First-principles data

According to DFT-r2SCAN, MgPd14Zn (P4/mmm) has an interband contribution to ε_2 at 0.5 eV of 90, an interband contribution to ε_2 at 0.75 eV of 73, an interband contribution to ε_2 at 1 eV of 56, an interband contribution to ε_2 at 1.25 eV of 36, an interband contribution to ε_2 at 1.5 eV of 27 and an interband contribution to ε_2 at 2 eV of 18.

At the DFT-r2SCAN level, SrCaAuSi3 (Fmmm) shows an interband contribution to ε_2 at 0.5 eV of 17, an interband contribution to ε_2 at 0.75 eV of 28, an interband contribution to ε_2 at 1 eV of 12, an interband contribution to ε_2 at 1.25 eV of 7.6, an interband contribution to ε_2 at 1.5 eV of 7.7 and an interband contribution to ε_2 at 2 eV of 13.

According to DFT-r2SCAN, Ta2CrRh intermetallic (P4/mmm, No. 123) has an interband contribution to ε_2 at 0.5 eV of 47, an interband contribution to ε_2 at 0.75 eV of 42, an interband contribution to ε_2 at 1 eV of 35, an interband contribution to ε_2 at 1.25 eV of 31, an interband contribution to ε_2 at 1.5 eV of 34 and an interband contribution to ε_2 at 2 eV of 26.

According to DFT-r2SCAN, NbPd5Zn4 intermetallic (P4/mmm, No. 123) has an interband contribution to ε_2 at 3 eV of 11 and an interband contribution to ε_2 at 5 eV of 7.4.

According to DFT-r2SCAN, SrCa2Cu9 (R-3m) has an interband contribution to ε_2 at 0.5 eV of 112, an interband contribution to ε_2 at 0.75 eV of 73, an interband contribution to ε_2 at 1 eV of 33, an interband contribution to ε_2 at 1.25 eV of 26, an interband contribution to ε_2 at 1.5 eV of 14 and an interband contribution to ε_2 at 2 eV of 8.0.

According to DFT-r2SCAN, AgIn5 intermetallic (P4/mmm, No. 123) has an interband contribution to ε_2 at 3 eV of 4.3 and an interband contribution to ε_2 at 5 eV of 1.3.

According to DFT-r2SCAN, Ba2ScPd4Sb3 (barium scandium palladium antimonide) (P-4m2, No. 115) has an interband contribution to ε_2 at 0.5 eV of 41, an interband contribution to ε_2 at 0.75 eV of 29, an interband contribution to ε_2 at 1 eV of 20, an interband contribution to ε_2 at 1.25 eV of 16, an interband contribution to ε_2 at 1.5 eV of 16 and an interband contribution to ε_2 at 2 eV of 9.5.

At the DFT-r2SCAN level, Mg5Rh6In (Immm) shows an interband contribution to ε_2 at 3 eV of 9.2 and an interband contribution to ε_2 at 5 eV of 7.0.

At the DFT-r2SCAN level, Hf3NbC2N2 (R-3m, No. 166) shows an interband contribution to ε_2 at 3 eV of 3.5 and an interband contribution to ε_2 at 5 eV of 9.5.

At the DFT-r2SCAN level, LaIr2Al5 (Immm) shows an interband contribution to ε_2 at 3 eV of 10 and an interband contribution to ε_2 at 5 eV of 8.4.

According to r2SCAN+rVV10, AuNb2Se6 (C2/m) has an interband contribution to ε_2 at 3 eV of 8.8 and an interband contribution to ε_2 at 5 eV of 11.

At the DFT-r2SCAN level, ScNb2Ru5B2 (scandium niobium ruthenium boride) (Cmmm, No. 65) shows an interband contribution to ε_2 at 0.5 eV of 26, an interband contribution to ε_2 at 0.75 eV of 14, an interband contribution to ε_2 at 1 eV of 16, an interband contribution to ε_2 at 1.25 eV of 18, an interband contribution to ε_2 at 1.5 eV of 22 and an interband contribution to ε_2 at 2 eV of 31.

At the DFT-r2SCAN level, Ni4IrPd intermetallic (P4/mmm, No. 123) shows an interband contribution to ε_2 at 3 eV of 13 and an interband contribution to ε_2 at 5 eV of 5.4.

According to DFT-r2SCAN, HfTiMn (Imma) has an interband contribution to ε_2 at 0.5 eV of 83, an interband contribution to ε_2 at 0.75 eV of 59, an interband contribution to ε_2 at 1 eV of 39, an interband contribution to ε_2 at 1.25 eV of 26, an interband contribution to ε_2 at 1.5 eV of 23 and an interband contribution to ε_2 at 2 eV of 26.

According to DFT-r2SCAN, Mg5Au2Bi2 intermetallic (Cmce, No. 64) has an interband contribution to ε_2 at 3 eV of 9.4 and an interband contribution to ε_2 at 5 eV of 4.1.

At the DFT-r2SCAN level, Ca2Al3Si4 (calcium aluminum silicide) (Cmc21, No. 36) shows an interband contribution to ε_2 at 3 eV of 19 and an interband contribution to ε_2 at 5 eV of 6.5.

At the r2SCAN+rVV10 level, La4SiTeSe2 (P2/m, No. 10) shows an interband contribution to ε_2 at 3 eV of 5.4 and an interband contribution to ε_2 at 5 eV of 8.6.

According to DFT-r2SCAN, BaSrCa2Ni intermetallic (P4/mmm, No. 123) has an interband contribution to ε_2 at 3 eV of 4.6 and an interband contribution to ε_2 at 5 eV of 1.9.

At the DFT-r2SCAN level, CaHf3N4 (calcium hafnium nitride) (P63/mmc, No. 194) shows an interband contribution to ε_2 at 0.5 eV of 13, an interband contribution to ε_2 at 0.75 eV of 4.1, an interband contribution to ε_2 at 1 eV of 26, an interband contribution to ε_2 at 1.25 eV of 17, an interband contribution to ε_2 at 1.5 eV of 13 and an interband contribution to ε_2 at 2 eV of 2.8.

At the DFT-r2SCAN level, Ca5Mg4Rh4 intermetallic (I4/m, No. 87) shows an interband contribution to ε_2 at 0.5 eV of 66, an interband contribution to ε_2 at 0.75 eV of 57, an interband contribution to ε_2 at 1 eV of 36, an interband contribution to ε_2 at 1.25 eV of 26, an interband contribution to ε_2 at 1.5 eV of 22 and an interband contribution to ε_2 at 2 eV of 16.

According to DFT-r2SCAN, Ti6ZnSb2 (titanium zinc antimonide) (P-62m, No. 189) has an interband contribution to ε_2 at 0.5 eV of 49, an interband contribution to ε_2 at 0.75 eV of 44, an interband contribution to ε_2 at 1 eV of 33, an interband contribution to ε_2 at 1.25 eV of 30, an interband contribution to ε_2 at 1.5 eV of 25 and an interband contribution to ε_2 at 2 eV of 19.

According to DFT-r2SCAN, NbRh6Zn5 intermetallic (Cmmm, No. 65) has an interband contribution to ε_2 at 3 eV of 19 and an interband contribution to ε_2 at 5 eV of 8.2.

At the DFT-r2SCAN level, InGa5Sn4 intermetallic (P4/mmm, No. 123) shows an interband contribution to ε_2 at 3 eV of 5.6 and an interband contribution to ε_2 at 5 eV of 1.6.

According to DFT-r2SCAN, BaMg2Ga3 intermetallic (Cmcm, No. 63) has an interband contribution to ε_2 at 3 eV of 12 and an interband contribution to ε_2 at 5 eV of 4.3.

At the DFT-r2SCAN level, Mg2Pt8As (magnesium platinum arsenide) (P4/mmm, No. 123) shows an interband contribution to ε_2 at 3 eV of 14 and an interband contribution to ε_2 at 5 eV of 6.0.

According to DFT-r2SCAN, VFe intermetallic (Pm-3m, No. 221) has an interband contribution to ε_2 at 0.5 eV of 39, an interband contribution to ε_2 at 0.75 eV of 23, an interband contribution to ε_2 at 1 eV of 17, an interband contribution to ε_2 at 1.25 eV of 27, an interband contribution to ε_2 at 1.5 eV of 22 and an interband contribution to ε_2 at 2 eV of 16.

At the DFT-r2SCAN level, La2Ge3Si (Fmmm, No. 69) shows an interband contribution to ε_2 at 0.5 eV of 70, an interband contribution to ε_2 at 0.75 eV of 41, an interband contribution to ε_2 at 1 eV of 30, an interband contribution to ε_2 at 1.25 eV of 27, an interband contribution to ε_2 at 1.5 eV of 23 and an interband contribution to ε_2 at 2 eV of 15.

According to DFT-r2SCAN, Au3Zn8 intermetallic (C2/m, No. 12) has an interband contribution to ε_2 at 0.5 eV of 73, an interband contribution to ε_2 at 0.75 eV of 65, an interband contribution to ε_2 at 1 eV of 55, an interband contribution to ε_2 at 1.25 eV of 52, an interband contribution to ε_2 at 1.5 eV of 39 and an interband contribution to ε_2 at 2 eV of 23.

According to DFT-r2SCAN, MgTi2Pd8 intermetallic (C2/m, No. 12) has an interband contribution to ε_2 at 3 eV of 20 and an interband contribution to ε_2 at 5 eV of 6.1.

According to DFT-r2SCAN, BaAu3Si2 (C2/m) has an interband contribution to ε_2 at 0.5 eV of 17, an interband contribution to ε_2 at 0.75 eV of 17, an interband contribution to ε_2 at 1 eV of 15, an interband contribution to ε_2 at 1.25 eV of 21, an interband contribution to ε_2 at 1.5 eV of 26 and an interband contribution to ε_2 at 2 eV of 19.

At the DFT-r2SCAN level, MgHfAs2 (magnesium hafnium arsenide) (R-3m, No. 166) shows an interband contribution to ε_2 at 3 eV of 6.0 and an interband contribution to ε_2 at 5 eV of 14.

At the DFT-r2SCAN level, TiMnAl2 intermetallic (Cmcm, No. 63) shows an interband contribution to ε_2 at 3 eV of 13 and an interband contribution to ε_2 at 5 eV of 11.